DFT results

Q: What does r2SCAN meta-GGA give for a hydrogen interstitial in CaNbB4 [P6/mmm, #191]?
A: The change in total magnetization of the cell upon insertion of one H atom is 0.00 μ_B.